Computed values

compound	space group	method	result
RbYHgI6	P312	r2SCAN+rVV10	first-neighbor distance r(Hg–I) 3.03 angstrom; first-neighbor distance r(Y–I) 3.03 angstrom; first-neighbor distance r(Rb–I) 3.58 angstrom
Pt2Pd4Mg2B	#139	r2SCAN meta-GGA	first-neighbor distance r(Pt–B) 2.05 angstrom; first-neighbor distance r(Pd–B) 2.08 angstrom; first-neighbor distance r(Mg–Pd) 2.84 angstrom
GaHfRu2	#123	r2SCAN meta-GGA	first-neighbor distance r(Ru–Ga) 2.65 angstrom; first-neighbor distance r(Ru–Hf) 2.76 angstrom
La2SeS2	#164	r2SCAN+rVV10	first-neighbor distance r(La–S) 2.81 angstrom; first-neighbor distance r(La–Se) 3.26 angstrom
AuPdTiMg	#216	r2SCAN meta-GGA	first-neighbor distance r(Mg–Pd) 2.77 angstrom; first-neighbor distance r(Ti–Au) 2.77 angstrom; first-neighbor distance r(Ti–Pd) 2.77 angstrom
MnTi(BO3)2	R-3	r2SCAN+U	first-neighbor distance r(B–O) 1.38 angstrom; first-neighbor distance r(Ti–O) 1.97 angstrom; first-neighbor distance r(Mn–O) 2.21 angstrom
Fe3Sr2O3S2	#55	r2SCAN meta-GGA	first-neighbor distance r(Fe–O) 1.97 angstrom; first-neighbor distance r(Sr–O) 2.61 angstrom; first-neighbor distance r(Fe–S) 2.63 angstrom
Zr2Ni7	C2/m	r2SCAN meta-GGA	first-neighbor distance r(Ni–Ni) 2.32 angstrom; first-neighbor distance r(Zr–Ni) 2.69 angstrom
RhMo2	#139	r2SCAN meta-GGA	first-neighbor distance r(Mo–Mo) 2.70 angstrom; first-neighbor distance r(Rh–Rh) 2.70 angstrom
Na3SbSe3	#198	r2SCAN+rVV10	first-neighbor distance r(Sb–Se) 2.58 angstrom; first-neighbor distance r(Na–Se) 2.96 angstrom
C12H11NO3S2	#4	r2SCAN+rVV10	first-neighbor distance r(C–H) 1.08 angstrom; first-neighbor distance r(C–O) 1.19 angstrom; first-neighbor distance r(C–C) 1.35 angstrom; first-neighbor distance r(C–N) 1.36 angstrom; first-neighbor distance r(O–N) 1.37 angstrom; first-neighbor distance r(C–S) 1.66 angstrom
PbSnO4	Cmmm	r2SCAN meta-GGA	first-neighbor distance r(Sn–O) 2.05 angstrom; first-neighbor distance r(Pb–O) 2.15 angstrom
Nb3Gd2Ge4	#62	r2SCAN meta-GGA	first-neighbor distance r(Ge–Ge) 2.62 angstrom; first-neighbor distance r(Nb–Ge) 2.63 angstrom; first-neighbor distance r(Gd–Ge) 2.87 angstrom
Pd5Te2	#12	r2SCAN meta-GGA	first-neighbor distance r(Pd–Te) 2.68 angstrom
Ga5RhU	#123	r2SCAN meta-GGA	first-neighbor distance r(Rh–Ga) 2.53 angstrom; first-neighbor distance r(Ga–Ga) 2.69 angstrom; first-neighbor distance r(U–Ga) 3.00 angstrom
orthorhombic perovskite RhPrO3	-	r2SCAN meta-GGA	first-neighbor distance r(Rh–O) 2.05 angstrom; first-neighbor distance r(Pr–O) 2.35 angstrom
IrClF4	#4	r2SCAN+rVV10	first-neighbor distance r(Ir–F) 1.85 angstrom; first-neighbor distance r(Ir–Cl) 2.19 angstrom
Co2Sr2O5	#8	r2SCAN+U	first-neighbor distance r(Co–O) 1.75 angstrom; first-neighbor distance r(Sr–O) 2.43 angstrom
Tl2CaCoF6	R-3m	r2SCAN+U	first-neighbor distance r(Co–F) 2.05 angstrom; first-neighbor distance r(Ca–F) 2.23 angstrom; first-neighbor distance r(Tl–F) 2.97 angstrom
Zr2MnNa5F15	#63	r2SCAN+U	first-neighbor distance r(Zr–F) 2.04 angstrom; first-neighbor distance r(Mn–F) 2.05 angstrom; first-neighbor distance r(Na–F) 2.22 angstrom
Sc6GeAs5	C2/m	r2SCAN meta-GGA	first-neighbor distance r(Sc–As) 2.73 angstrom; first-neighbor distance r(Sc–Ge) 2.75 angstrom
MnK5H8	#65	r2SCAN meta-GGA	first-neighbor distance r(Mn–H) 1.67 angstrom; first-neighbor distance r(K–H) 2.65 angstrom
AuMgBa	#189	r2SCAN meta-GGA	first-neighbor distance r(Mg–Au) 2.87 angstrom; first-neighbor distance r(Ba–Au) 3.34 angstrom
CsYB4H16	#88	r2SCAN meta-GGA	first-neighbor distance r(B–H) 1.20 angstrom; first-neighbor distance r(Y–H) 2.30 angstrom; first-neighbor distance r(Cs–H) 3.14 angstrom
Al3CuHf2	#8	r2SCAN meta-GGA	first-neighbor distance r(Cu–Al) 2.43 angstrom; first-neighbor distance r(Al–Al) 2.55 angstrom; first-neighbor distance r(Hf–Al) 2.86 angstrom
YBiGeO5	Pbca	r2SCAN meta-GGA	first-neighbor distance r(Ge–O) 1.74 angstrom; first-neighbor distance r(Bi–O) 2.15 angstrom; first-neighbor distance r(Y–O) 2.30 angstrom
TaCr2B4	Immm	r2SCAN meta-GGA	first-neighbor distance r(B–B) 1.78 angstrom; first-neighbor distance r(Cr–B) 2.20 angstrom; first-neighbor distance r(Ta–B) 2.37 angstrom
Ti3ZnSr4O12	#229	r2SCAN meta-GGA	first-neighbor distance r(Ti–O) 1.91 angstrom; first-neighbor distance r(Zn–O) 2.01 angstrom; first-neighbor distance r(Sr–O) 2.77 angstrom
In6Au4Ba	#187	r2SCAN meta-GGA	first-neighbor distance r(Au–In) 2.82 angstrom; first-neighbor distance r(Ba–In) 3.61 angstrom
Sr2InGe	Amm2	r2SCAN meta-GGA	first-neighbor distance r(In–Ge) 2.81 angstrom; first-neighbor distance r(Sr–Ge) 3.38 angstrom; first-neighbor distance r(Sr–In) 3.41 angstrom
ZrPdBi2O6	#5	r2SCAN meta-GGA	first-neighbor distance r(Pd–O) 2.01 angstrom; first-neighbor distance r(Zr–O) 2.07 angstrom; first-neighbor distance r(Bi–O) 2.21 angstrom
Sn2AgPdBa	#129	r2SCAN meta-GGA	first-neighbor distance r(Pd–Sn) 2.71 angstrom; first-neighbor distance r(Ag–Sn) 2.84 angstrom; first-neighbor distance r(Ba–Sn) 3.62 angstrom